Computed values

4H SiC (11-20) with a Zr (10-10) overlayer was studied in r²SCAN+rVV10 (remark: this method failed a lab check: work of separation), where its work of separation equals 4.22 J/m². Cu2HgO4 [I41/amd, no. 141] was studied in HSE06, where its calculated band gap equals 2.1 eV. Within r2SCAN, Y2NiGa3 [P3m1] is found to have an electrons per atom (filled shells, Y 4d) of 2.1, a band centre from the Fermi level (filled shells, Y 4d) of -2.26 eV, an electrons per atom (filled shells, Ni 3d) of 8.8, a band centre from the Fermi level (filled shells, Ni 3d) of -1.63 eV, an electrons per atom (filled shells, Ga 4s) of 1.1 and a band centre from the Fermi level (filled shells, Ga 4s) of -6.75 eV. Within r2SCAN, Cu2AuAl [P4/mmm, no. 123] is found to have a nearest neighbours (Au–Al) of 2.67 Å and a nearest neighbours (Cu–Cu) of 2.67 Å. Within HSE06, K3Tl2GaBr6 [C2/m, no. 12] is found to have a calculated least direct gap of 3.94 eV, a calculated band gap with spin-orbit coupling of 3.80 eV and a calculated least direct gap with spin-orbit coupling of 3.80 eV. Within r2SCAN, CaCo3Rh3As4 [P-6m2] is found to have a shear modulus of 75.2 GPa, a Young's modulus of 195 GPa, a Poisson ratio of 0.30, a density of 8.55 g/cm³, a hydrostatic bulk modulus of 159 GPa and a universal anisotropy index of 0.03. Within r²SCAN+rVV10, the Mössbauer signal from 151Eu nuclei in Eu2SI2 [R-3m, no. 166] is found to have an isomer shift against EuF3 (Eu) of -11.7 mm/s, a quadrupole coupling (Eu) of 0.42 mm/s, a field gradient Vzz (Eu) of 0.33 ×10²¹ V/m² and a field gradient's asymmetry (Eu) of 0.00. α-Nd2S3 (temp. 600 K) was studied in r2SCAN, where its lattice thermal conductivity equals 1.4 W/(m K), its isotopically pure lattice thermal conductivity equals 1.4 W/(m K), its lattice thermal conductivity in 100 nm grains equals 1.2 W/(m K), its lattice thermal diffusivity equals 0.84 mm²/s, its isochoric heat capacity equals 1.70 MJ/(m³ K) and its heat capacity weighted anharmonic linewidth percent of frequency equals 4.4. Ca2Au3Ga5 [Ibam] was studied in r2SCAN, where its permittivity at 633 nm (ε1) equals -8.2 and its permittivity at 633 nm (ε2) equals 15. Zr5ZnBi3 [P63/mcm, no. 193] was studied in r2SCAN, where its electrons per atom (filled shells, Bi 6p) equals 3.5 and its band centre from the Fermi level (filled shells, Bi 6p) equals -3.68 eV. Y3InCu4O8 [R-3m, no. 166] was studied in HSE06 (remark: doubtful: it includes the strain energy of another functional's geometry), where its energy of mixing from YCuO2 and InCuO2 in the R-3m structure equals 19.56 meV/atom. ZnSn3(P2O7)2 [P21/c, no. 14] was studied in r2SCAN, where its electron mass (along a) equals 1.5 m_e, its electron mass (along b) equals 1.9 m_e and its electron mass (normal to the ab plane) equals 35 m_e. KNiCl3 [C2/m, no. 12] was studied in PBEsol+DMFT, where its largest lasting moment of a d shell in the paramagnet equals 1.895 μB and its largest instantaneous moment of a d shell equals 1.925 μB. Within r2SCAN, BaY6Si3B6O24F2 [P3m1] is found to have an energy above hull of 0.0 meV/atom, a cohesive energy of 6.88 eV/atom and a density of 4.48 g/cm³. Within r2SCAN, LuBiCd2O6 [R-3, no. 148] is found to have a mean Bader charge (Lu) of 2.24 e, a mean Bader charge (Bi) of 2.64 e, a mean Bader charge (Cd) of 1.29 e and a mean Bader charge (O) of -1.24 e. Within r2SCAN, K2SnF4 [Fdd2] is found to have an energy of formation of -2.7 eV per atom.